Calculated properties

Within r2SCAN+rVV10, the (310) surface plane of Ca$_3$PI$_3$ (I4$_1$32) (top layer half a plane of Ca$_2$P$_2$I$_2$, then Ca) is found to have an occupied surface-state level above the bulk VBM of 0.70 eV and a scalar surface stress ½ Tr f (positive if tensile) of 0.2 N/m.

The (110) surface plane of BiMnGeO$_5$ (C2/c) (top layer O, then GeO) was studied in r2SCAN+U, where its occupied surface-state level above the bulk VBM equals 0.16 eV, its bulk CBM minus lowest unoccupied surface-state energy equals 0.34 eV and its scalar surface stress ½ Tr f (positive if tensile) equals 3.0 N/m.

The (010) surface plane of SiO$_2$ (silicon(IV) oxide) (Ibam) (top layer O, then Si) was studied in r²SCAN, where its occupied surface-state level above the bulk VBM equals 1.53 eV, its bulk CBM minus lowest unoccupied surface-state energy equals 0.41 eV and its scalar surface stress ½ Tr f (positive if tensile) equals 0.4 N/m.

The (110) surface plane of β-dinickel diphosphate (top layer 2 O, then Ni) was studied in r2SCAN+U, where its occupied surface-state level above the bulk VBM equals 0.24 eV, its bulk CBM minus lowest unoccupied surface-state energy equals 0.46 eV and its scalar surface stress ½ Tr f (positive if tensile) equals 2.4 N/m.

The (110) surface plane of vacancy-ordered double perovskite rubidium hexachloropalladate(IV) (top layer 2 Cl, then Rb$_2$PdCl$_2$) was studied in r2SCAN+rVV10, where its occupied surface-state level above the bulk VBM equals 0.19 eV and its scalar surface stress ½ Tr f (positive if tensile) equals 0.0 N/m.

The (100) surface plane of BaFe$_2$(P$_2$O$_7$)$_2$ (P-1) (top layer O, then half a plane of Ba and P) was studied in r2SCAN+U, where its occupied surface-state level above the bulk VBM equals 0.78 eV and its scalar surface stress ½ Tr f (positive if tensile) equals 0.2 N/m.